Calculations on C11H10O4 (P-1) with r²SCAN+rVV10 yield a calculated least direct gap of 2.43 eV.
With r²SCAN+rVV10, we obtain for C8H20F6N4O6PRh2 (P-1) a formation energy of -0.87 eV/atom.
With HSE06 hybrid DFT, we obtain for Pt2Mo-type VNi2 (+1% uniaxial strain along [001]) a calculated band gap of 0.00 eV.
Calculations on hexagonal zinc oxide (11-20)/tetragonal CZTS (100), coincidence cell 2 with r²SCAN+rVV10 yield a work of separation of 0.737 J/m², a shortest distance across of 1.89 Å and an interface dipole of 0.400 eV.
Calculations on Cu7 In3 La2 (P2/m) with r2SCAN meta-GGA yield a unscreened plasma energy of free electrons of 4.44 eV, a least unscreened plasma energy over polarisations of 3.88 eV, a lowest plasmon of 12.17 eV, a plasmonic quality −ε1/ε2 at 633 nm of 0.37, a sunlight absorbed by an opaque piece of 36 % and a daylight through a 10 nm film of 31 %.
Calculations on β-MoGe2 (I4/mmm) with r2SCAN meta-GGA yield a bulk modulus of 177 GPa.
With r²SCAN+rVV10, we obtain for Al1 S1 Se2 Y1 (Pnma) a magnetic moment of 0.00 μB/atom.
Calculations on Ba3 O9 Ru2 Zn1 (P-3m1) (at 600 K) with r2SCAN meta-GGA yield a lattice thermal conductivity (a) of 2.4 W/(m K), a lattice thermal conductivity (b) of 2.4 W/(m K) and a lattice thermal conductivity (c) of 2.2 W/(m K).
With HSE06 hybrid DFT, we obtain for Ba5 Ga4 La3 O16 (P1) a calculated gap of one spin of 5.65 eV.
With PBE0, we obtain for CaHf4N6 (Cmcm) a static dielectric constant of 33.6.
Calculations on ZrRh3Al2 (P4/mmm) with r2SCAN meta-GGA yield an electrons per atom (filled shells, Zr 4d) of 2.9, a band centre from the Fermi level (filled shells, Zr 4d) of -2.48 eV, an electrons per atom (filled shells, Rh 4d) of 8.4, a band centre from the Fermi level (filled shells, Rh 4d) of -2.93 eV, an electrons per atom (filled shells, Al 3p) of 2.1 and a band centre from the Fermi level (filled shells, Al 3p) of -4.10 eV.
With r2SCAN meta-GGA, we obtain for F6 Mg1 Na3 (R-3) a nearest neighbours (Mg–F) of 1.96 Å and a nearest neighbours (Na–F) of 2.25 Å.